DFT results

[optPBE-vdW] Cs2La2Se3Te (P3m1, trigonal): computed band gap = 1.75 eV
[HSE06] As4Ca3Cu2Fe2 (P2/c, monoclinic): computed band gap = 0.00 eV
[HSE06] SnGe4S5 (Immm), on the lattice of SnGe4Se5: computed band gap = 0.36 eV
[r²SCAN] ScGa3S6 (P-31c): computed band gap = 2.57 eV
[r²SCAN] NaOCN (R3m): computed band gap = 4.99 eV
[HSE06] SrMg2As2 (P-3m1): computed band gap = 1.95 eV
[HSE06] C2CaO6Rb (C2/c, monoclinic): computed band gap = 0.00 eV
[r2SCAN+D4] Ga4SSe3 (P6_3mc, hexagonal): computed band gap = 1.58 eV